cubic scandium fluoride / PET-OMat-S (machine-learned potential) / unit-cell volume (Z = 1): 67.35 Å³ / volume per atom: 16.84 Å³
Nb3 Ru1 (space group Pm-3n) / OFR2 / unit cell volume: 133.6 Å³ / number of formula units Z: 2
C3 W4 Zn3 Zr2 (space group C2/c) / DFT (r2SCAN) / unit cell volume (Z = 4): 668.2 Å³
Hg1 Se1 Te1 Zn1 (space group R3m) / MACE-MPA-0 (machine-learned potential) / cell volume V (hexagonal axes, 12 atoms): 294.4 Å³
C2HO2Br3 (space group C2/c) / r2SCAN+rVV10 / unit cell volume (64 atoms): 1202 Å³
ZrNbCu2 (space group Pmma) / DFT-PBE / unit cell volume: 131.2 Å³ / number of formula units Z: 2 / volume per atom: 16.40 Å³
Au1 In1 O1 (space group Cmme) / DFT (r2SCAN) / cell volume V: 243.9 Å³ / number of formula units Z: 4
Au1 Dy1 S2 (space group R-3m) / hybrid DFT (HSE06) / unit cell volume (hexagonal axes): 322.4 Å³ / number of atoms in the cell: 12 / volume per atom: 26.87 Å³
Ge1 Nd1 Os1 Si2 (space group I4mm) / DFT (r2SCAN) / cell volume V (Z = 2): 184.7 Å³
Sc3BC2 (space group P4/mmm) / DFT (r2SCAN) / volume of the unit cell (Z = 1): 82.44 Å³
Cd1 I4 Mg1 (space group P2/m) / rev-vdW-DF2 / unit-cell volume: 211.7 Å³ / number of formula units Z: 1
K1 Li1 Nb2 Se4 (space group P-3m1) / DFT-PBEsol / unit cell volume: 158.8 Å³ / number of formula units Z: 1
hafnium monosilicide (space group Cmmm) / DFT-PBE / conventional cell volume: 70.71 Å³ / number of formula units Z: 2
Co3 Mn4 Pt1 (space group P4/mmm) / DFT (LDA) / conventional cell volume (Z = 1): 92.08 Å³ / volume per atom: 11.51 Å³
C4 Si1 Ti2 V1 (space group P3m1) / PET-OMat-S (machine-learned potential) / unit-cell volume (8 atoms): 96.95 Å³
Ni1 O7 Si2 Sr2 (space group P-42_1m) / PBE+U / cell volume V (Z = 2): 341.0 Å³
Cu2 Y3 (space group P6_3/m) / PET-OMat-S (machine-learned potential) / unit cell volume (Z = 2): 239.5 Å³
Ba1 O6 Ru1 Te1 (space group P312) / DFT (r2SCAN) / unit cell volume: 138.7 Å³ / number of atoms in the cell: 9
Mo1 S1 Te1 (space group F-43m) / PW91 / unit cell volume: 1101 Å³ / number of atoms in the cell: 48 / volume per atom: 22.94 Å³
As2 B3 In1 N2 (space group P3m1) / DFT-PBEsol / unit cell volume: 97.76 Å³ / number of formula units Z: 1
Au2 K2 Se4 Ti1 (space group C222) / hybrid DFT (HSE06) / unit-cell volume (Z = 2): 495.6 Å³
F1 Mn2 O3 (space group Amm2) / r2SCAN+U / volume of the conventional unit cell (12 atoms): 124.8 Å³
Au4 Fr3 Rb1 (space group Pmmm) / r2SCAN+SOC / unit cell volume (8 atoms): 311.0 Å³
Pb2Pa2O7 (space group Fd-3m) / DFT (r2SCAN) / volume of the conventional unit cell: 1496 Å³ / number of atoms in the cell: 88